When WS₂ grown at 900 °C (anion share 1) with Nb at a doping level of 10^20.7 cm⁻³ is calculated with VASP (PBEsol with hybrid band edges), the base-10 logarithm of the hole concentration per cm³ is 20.70 and the dopant supersaturation is 0.299 eV.